Simulation summary

At the DFT (r2SCAN) level, Sr3PtO6 (R-3) (absolute temperature 600 K) shows a median free path (heat carriers) of 27 nm, a median speed (heat carriers) of 2.4 km/s and a median lifetime (heat carriers) of 10 ps.
According to DFT (r2SCAN), Mn(dca)2 (MnC4N6) (P42/mnm) has an energy above hull of 301 meV/atom, a cohesive energy of 5.49 eV/atom and a density of 1.70 g/cm³.
According to PET-OMAD-S+D3(BJ) (machine-learned potential), CsLuTe2 (R-3m) has a lowest optical phonon at the zone centre (negative if imaginary) of 56.82 cm⁻¹.
At the DFT (r2SCAN) level, Sc2NiCuGa4 (Amm2) shows a bulk modulus of 114 GPa.
According to r²SCAN with spin–orbit coupling, electrons in Ba4Hf3O10 (I4/mmm) has a highest power factor over relaxation time (300 K) of 11 ×10¹⁰ W/(m K² s), a highest power factor over relaxation time (600 K) of 26 ×10¹⁰ W/(m K² s) and a highest power factor over relaxation time (900 K) of 42 ×10¹⁰ W/(m K² s).
According to DFT (r2SCAN), Ca2Hf7O16 (R-3) has a rms displacement along one axis at 0 K (Ca) of 0.049 Å, a rms displacement along one axis at 0 K (Hf) of 0.027 Å and a rms displacement along one axis at 0 K (O) of 0.054 Å.
At the DFT (r2SCAN) level, CaRh2In (Fm-3m) shows a wavelength (dip in reflectance) of 670 nm and a reflectance (dip in reflectance) of 48 %.
According to r²SCAN+rVV10, divanadium pentoxide (V2O5) (C2/m) has an elastic constant (C46) of -0.3 GPa.